Crystal & Space group & Case & Method & Result \\
\hline
BaVAs2O8 & P21/c & - & HSE06 & calculated band gap 4.16 eV \\
orthorhombic AgInSe2 & - & electrons as charge carriers & HSE06 + spin-orbit coupling & Seebeck coefficient at 900 K (doping 1e+18 per cm³) -355 μV/K; Seebeck coefficient at 900 K (doping 1e+19 per cm³) -174 μV/K; Seebeck coefficient at 900 K (doping 1e+20 per cm³) -61 μV/K \\
Pd4Au3 & R-3m & gap: HSE06, wavelength: 365, period: 100, width: 30, height: 150 & PBEsol, with independent particles & film's refractive index n at 365 nm 1.45; film's extinction coefficient k at 365 nm 2.60 \\
Fm-3m BaO(100) on R-3m Ba2NF(10-14) & - & - & r2SCAN+rVV10 & work of separation 0.991 J/m²; shortest distance across 2.70 Å; interface dipole -0.167 eV \\
beta-Ga2O3 & - & Cr_Ga center, site 4i at 0.34 0 0.19 & r2SCAN with HSE06 band edges & emission width at 300 K (electron capture at charge +1) 0.64 eV \\
BaSn2O3 & C2 & at 300 K & r2SCAN & frequency below which heat is carried (50%) 29 cm-1; frequency below which heat is carried (90%) 143 cm-1 \\
CsPt(HF2)F4 & C2 & - & r2SCAN + spin-orbit coupling & r2SCAN gap with the coupling 2.63 eV \\
PbGe2Br6 & C2/m & - & r2SCAN+rVV10 & electron mass (along b) 0.29 m_e; electron mass (at 23° from [101]) 0.36 m_e; electron mass (at 17° from [10−1]) 2.4 m_e \\
C7H7BrO & P21 & - & r2SCAN+rVV10 & gap slope with pressure -144 meV/GPa; calculated gap slope with log volume 1.82 eV; calculated least direct gap slope with log volume 1.04 eV; hydrostatic bulk modulus 12.7 GPa \\
C8H10N2O2 & P21 & - & r2SCAN+rVV10 & energy above hull 231 meV/atom; cohesive energy 4.76 eV/atom; density 1.43 g/cm³ \\
strontium calcium titanium oxide (SrCa2Ti2O7) & I4/mmm & - & r2SCAN shifted to the HSE06 gap & refractive index at long wavelengths 2.12; electronic permittivity 4.49; refractive index at 589 nm 2.19; birefringence at long wavelengths 0.040; birefringence at 589 nm 0.045; Abbe number 22 \\
hafnium iron boride (HfFeB4) & Cmmm & - & r2SCAN + spin-orbit coupling & magnetic anisotropy constant 0.10 MJ/m³ \\
YNiCu2Ga4 intermetallic & R-3m & - & r2SCAN & states at the Fermi level 0.37 per eV per atom \\
TaSi2 contact to CdS(10-10) & - & - & r2SCAN & interface energy 1.67 J/m² \\
MoNi3Rh3 intermetallic & P63/m & - & r2SCAN & site moments (Mo) -0.15 μB; site moments (Ni) 0.73 μB; site moments (Rh) 0.25 μB \\
lanthanum cobalt palladium iodide (La4CoPdI2) & P2/m & - & r2SCAN+rVV10 & colour CIELAB (L*) 65; colour CIELAB (a*) -2; colour CIELAB (b*) -4; colour CIELAB (C*) 4 \\
TmGeO & P63mc & - & r2SCAN & volume 16.9 Å³ per atom \\
Th3Co3Sb4 & I-43d & - & r2SCAN & states at Fermi level with spin-orbit coupling 0.85 per eV per atom \\
C18H16O3 & P21 & - & r2SCAN+rVV10 & energy above hull 197 meV/atom; cohesive energy 5.14 eV/atom; density 1.41 g/cm³ \\
Gd2AuBi4 intermetallic & P-4m2 & - & r2SCAN+rVV10 & density 11.15 g/cm³; energy above competing phases 45 meV/atom; cohesive energy 3.84 eV/atom; states at Fermi level 0.41 per eV per atom \\
barium bismuth oxide (Ba2Bi2O7) & Imma & O_i center & r2SCAN with HSE06 band edges & zero phonon line (hole capture at charge 0) 0.93 eV; relaxation energy (hole capture at charge 0) 0.43 eV; classical barrier to nonradiative capture (hole capture at charge 0) 0.15 eV; emission peak if radiative (hole capture at charge 0) 0.50 eV \\
YScO3 & Pnma & (021) surface & r2SCAN & surface energy 1.63 J/m² \\
I4/m Nb5Te4(100) on I4/mcm Ta2Ni(211) & - & - & r2SCAN+rVV10 & work of separation 2.29 J/m²; shortest distance across 2.53 Å; contact potential -0.269 eV \\
VCoGe & P63/mmc & -0.8% biaxial strain in the (0001) plane & HSE06 & lowest optical phonon at the zone centre (negative if imaginary) 22.88 cm⁻¹ \\